r²SCAN+U predicts that Rb2ScNp3O12 [C2/m] has an E above hull of 55 meV per atom and a density of 5.79 g/cm3.